Simulation summary

Crystal & Space group & Case & Theory & Remark & Result & measured \\
\hline
La6As2TeSe3 & C2/m & - & r²SCAN+rVV10 & - & bulk modulus K 71 GPa & - \\
LaNbPO & P4/nmm & (100) surface, 12.0 Å film & HISS & - & electronic DOS in a window of about ±0.2 eV centered on the Fermi energy 0.243 states/eV per atom & - \\
CdCl2-type cobalt(II) chloride & - & - & r²SCAN+U+rVV10 & - & Néel temperature TN 20 K; T_ord (mean field) 35 K; Curie-Weiss temperature θCW 28 K; bandwidth of the spin-wave dispersion 9.8 meV; spin-wave velocity along the fastest direction 0.55 km/s; minimum spin-wave velocity 0.42 km/s & Néel temperature = 24.7 K (heat capacity), Curie-Weiss temperature = 38 K \\
Mg4AgZn & I422 & - & r2SCAN & - & (ρλ)_max (worst transport axis) 14.3 ×10⁻¹⁶ Ω m² & - \\
Sc2Ti2WAl3 & I-4m2 & - & HSE06 & - & volume per atom 17 A^3/atom & - \\
InGa5As6 & P31m & [11-20] axis strained uniaxially by +3% & GFN1-xTB (tight binding) & - & lowest optical phonon frequency at Γ (imaginary shown as negative) 40.72 cm^-1 & - \\
Ta2Pd9Te & P4/mmm & - & r2SCAN & - & interband ε2 averaged over 800–2500 nm 31 & - \\
Cu2GeSSe2 & Cmc2_1 & -1.2% biaxial strain parallel to (010) & MACE-MPA-0 (machine-learned potential) & - & lowest optical phonon frequency at Γ (imaginary shown as negative) 46.24 cm^-1 & - \\
SrMgRh & I4/mmm & - & r2SCAN & - & imaginary part of the interband dielectric function at 0.5 eV 67; imaginary part of the interband dielectric function at 0.75 eV 41; imaginary part of the interband dielectric function at 1 eV 28; imaginary part of the interband dielectric function at 1.25 eV 20; imaginary part of the interband dielectric function at 1.5 eV 16; imaginary part of the interband dielectric function at 2 eV 12 & - \\
C10H14N3NaO5S & P-1 & - & r²SCAN+rVV10 & - & exfoliation energy of the unrelaxed monolayer 30.1 meV Å⁻²; bulk interlayer spacing 5.34 angstrom; d_min (interlayer, atom to atom) 1.81 angstrom & - \\
Rb2PbO2 & P-1 & - & r²SCAN+rVV10 & - & elastic constant C44 10.6 GPa; elastic constant C55 15.0 GPa; elastic constant C66 12.3 GPa; elastic constant C14 -0.1 GPa; elastic constant C15 1.5 GPa; elastic constant C16 -1.7 GPa & - \\
orthorhombic MgTi2O5(001)/trigonal HfS2(0001) interface & - & - & r²SCAN+rVV10 with HSE06 band edges & - & VBO (MgTi2O5 − HfS2) 0.54 eV; CBO (MgTi2O5 − HfS2) 3.15 eV & - \\
hexagonal BN(0001) covered by cubic PbSe(100), coincidence cell 2 & - & - & r²SCAN+rVV10 & - & work of interfacial separation 0.354 J/m2; shortest nearest-neighbour distance across the interface 3.50 angstrom; interfacial dipole 0.310 eV & - \\
scheelite-type calcium selenate & - & temperature: 600 K & r2SCAN & - & ω at 50% κph accumulation 89 cm^-1; ω at 90% κph accumulation 218 cm^-1 & - \\
Ag7SbSe6 & R3 & - & r2SCAN & - & intraband plasma frequency 0.80 eV; root-mean-square Fermi velocity 2.83 ×10⁵ m/s; ρ0λ product 272 ×10⁻¹⁶ Ω m²; minimum plasma frequency 0.77 eV; Drude plasma energy (maximum over directions) 0.82 eV; ρλ product along the best axis 229 ×10⁻¹⁶ Ω m² & - \\
Sr2SiO4 & Fddd & at 600 K & r2SCAN & - & ω at 50% κph accumulation (100 nm grains) 70 cm^-1; ω at 90% κph accumulation (100 nm grains) 191 cm^-1 & - \\
NaMg2InSeS3 & Cm & - & PBEsol+SOC & doubtful: it includes the strain energy of another functional's geometry & mixing enthalpy with respect to I-42m NaMg2InSe4 and I-42m NaMg2InS4 1.861 meV per atom & - \\
BiGaTeO6 & P312 & - & r2SCAN & - & bulk modulus K 151 GPa & - \\
Rb2HgV2O7 & R-3m & - & r²SCAN + spin-orbit coupling & - & valence-band spin-splitting energy 0.00 meV; coefficient α of the SOC-induced valence-band spin splitting 0.00 eV Å; conduction-band spin splitting Δc 0.00 meV; spin-splitting coefficient α for conduction electrons 0.00 eV Å & - \\
barium hexaselenohypodiphosphate & P2_1/c & - & r²SCAN+rVV10 & - & avg. on-site spring constant k of Ba 57 N/m; avg. on-site spring constant k of P 308 N/m; avg. on-site spring constant k of Se 115 N/m & - \\
Er2Te4SO14 & P-1 & - & r2SCAN & - & sulfur electric field gradient (Vzz) -1.36 ×10²¹ V/m²; (Vxx − Vyy)/Vzz at the S site 0.48; magnitude of CQ(S) 2.28 MHz; highest ν_NQR(S) 1.18 MHz & - \\
α-Bi2SeO5 & Aem2 & +5.4% shear strain between [001] and [100] & MACE-MPA-0+D3(BJ) (machine-learned potential) & - & elastic strain energy 4.124 meV per atom; σ_shear 1.516 GPa & - \\
SbP3O9 & Cc & - & r2SCAN & - & electron effective mass along a direction 9° from [001] 0.77 m_e; electron effective mass along the b axis 1.7 m_e; effective mass of electrons at an angle of 9° to the normal of the (100) plane 4.5 m_e & - \\
Ta7Nb8IrC16(301) & P-1 & - & r2SCAN & - & surface energy σ 1.6 J/m2 & - \\